Calculated properties

Compound & Symmetry & System & Theory & Adsorption energy of whole H2 in r2SCAN [eV] \\
\hline
CuMg2InSe4 & Cm & (010) surface & DFT-r2SCAN & -0.15 \\
orthorhombic ZrPdAu$_{2}$ & Pmmn & (2 0 1)-oriented surface & DFT-r2SCAN & -0.30 \\